Simulation summary

LaRhGe3 (I4mm) by PBEsol, quasi-harmonic to first order => mean linear thermal expansion at 300 K by PBEsol 10.1 10⁻⁶/K, mean linear thermal expansion from 300 to 1000 K by PBEsol 10.5 10⁻⁶/K, mean Grüneisen parameter at 300 K by PBEsol 1.58, thermal pressure coefficient at 300 K by PBEsol 3.23 MPa/K
Ba3BiN (P63/mmc) by PBEsol, quasi-harmonic to first order => mean linear thermal expansion at 300 K by PBEsol 17.8 10⁻⁶/K, mean Grüneisen parameter at 300 K by PBEsol 1.22, thermal pressure coefficient at 300 K by PBEsol 1.48 MPa/K
SrNdBi6 intermetallic (Fm-3m) by PBEsol, quasi-harmonic to first order => mean linear thermal expansion at 300 K by PBEsol 21.5 10⁻⁶/K, mean Grüneisen parameter at 300 K by PBEsol 2.54
MgTi3N4 (R-3m) by PBEsol, quasi-harmonic to first order => mean linear thermal expansion at 300 K by PBEsol 8.6 10⁻⁶/K, mean linear thermal expansion from 300 to 1000 K by PBEsol 10.5 10⁻⁶/K, mean Grüneisen parameter at 300 K by PBEsol 1.95
samarium cobalt boride (SmCo2B2) (I4/mmm) by PBEsol, quasi-harmonic to first order => mean linear thermal expansion at 300 K by PBEsol 7.1 10⁻⁶/K, mean linear thermal expansion from 300 to 1000 K by PBEsol 8.2 10⁻⁶/K, mean Grüneisen parameter at 300 K by PBEsol 1.15, thermal pressure coefficient at 300 K by PBEsol 3.13 MPa/K
B2 CsCl by PBEsol, quasi-harmonic to first order => mean linear thermal expansion at 300 K by PBEsol 52.0 10⁻⁶/K, mean Grüneisen parameter at 300 K by PBEsol 2.31, thermal pressure coefficient at 300 K by PBEsol 2.78 MPa/K [expt.: linear thermal expansion coefficient 46 10⁻⁶/K, Grüneisen parameter 2.043 (CsCl type, 286 K)]
MgNiGa intermetallic (Imma) by PBEsol, quasi-harmonic to first order => mean linear thermal expansion at 300 K by PBEsol 15.3 10⁻⁶/K, mean linear thermal expansion from 300 to 1000 K by PBEsol 16.2 10⁻⁶/K, mean Grüneisen parameter at 300 K by PBEsol 1.80, thermal pressure coefficient at 300 K by PBEsol 4.86 MPa/K
Al4CS4 (I-4) by PBEsol, quasi-harmonic to first order => mean linear thermal expansion at 300 K by PBEsol 5.6 10⁻⁶/K, mean linear thermal expansion from 300 to 1000 K by PBEsol 6.9 10⁻⁶/K, mean Grüneisen parameter at 300 K by PBEsol 0.60, thermal pressure coefficient at 300 K by PBEsol 1.09 MPa/K
HfTiPt6 intermetallic (P4/mmm) by PBEsol, quasi-harmonic to first order => mean linear thermal expansion at 300 K by PBEsol 8.3 10⁻⁶/K, mean linear thermal expansion from 300 to 1000 K by PBEsol 8.6 10⁻⁶/K, mean Grüneisen parameter at 300 K by PBEsol 2.47, thermal pressure coefficient at 300 K by PBEsol 6.47 MPa/K
thallium mercury tin telluride (Tl2HgSnTe4) (I-42m) by PBEsol, quasi-harmonic to first order => mean linear thermal expansion at 300 K by PBEsol 27.7 10⁻⁶/K, mean Grüneisen parameter at 300 K by PBEsol 1.60, thermal pressure coefficient at 300 K by PBEsol 2.10 MPa/K
lithium lutetium oxide (LiLuO2) (Pnma) by PBEsol, quasi-harmonic to first order => mean linear thermal expansion at 300 K by PBEsol 9.8 10⁻⁶/K, mean linear thermal expansion from 300 to 1000 K by PBEsol 11.6 10⁻⁶/K, mean Grüneisen parameter at 300 K by PBEsol 1.34, thermal pressure coefficient at 300 K by PBEsol 3.76 MPa/K, thermal expansion along a at 300 K by PBEsol 5.0 10⁻⁶/K, thermal expansion along b at 300 K by PBEsol 12.2 10⁻⁶/K
tantalum hydride (TaH2) (Fm-3m) by PBEsol, quasi-harmonic to first order => mean linear thermal expansion at 300 K by PBEsol 5.8 10⁻⁶/K, mean linear thermal expansion from 300 to 1000 K by PBEsol 9.4 10⁻⁶/K, mean Grüneisen parameter at 300 K by PBEsol 1.58